DFT results

TiGa2MgO6 (space group P2/c, #13) | r2SCAN+rVV10 | magnetic moment per formula unit: 0.00 μB
molybdenum borosilicide (space group I4/mcm, #140) | r2SCAN | magnetic moment per formula unit: 0.00 μB
Rh3CoO8 (space group R-3m, #166) | r2SCAN (remark: another spin order may be lower) | magnetic moment per formula unit: 2.03 μB
Pd2TiIn (space group Fm-3m) | r2SCAN+D4 | magnetic moment per formula unit: 0.00 μB
PVO4 (space group Cmmm) | r2SCAN | magnetic moment per formula unit: 0.00 μB
TlAgV2O6 (space group C2/c) | r2SCAN | magnetic moment per formula unit: 0.00 μB
L21 SnFeRu2 | LDA | magnetic moment per formula unit: 3.92 μB
V2Cd4O7 (space group Cmce, #64) | r2SCAN | magnetic moment per formula unit: 0.01 μB